Task: estimate the r2SCAN+U+rVV10 result for CsAg<sub>2</sub>MnCl<sub>6</sub> (P-1).
Answer: electrons per atom (filled shells, Cs 5p) 6.0, band centre from the Fermi level (filled shells, Cs 5p) -7.31 eV, electrons per atom (filled shells, Ag 4d) 9.7, band centre from the Fermi level (filled shells, Ag 4d) -2.67 eV, electrons per atom (filled shells, Mn 3d) 5.2 and band centre from the Fermi level (filled shells, Mn 3d) -3.00 eV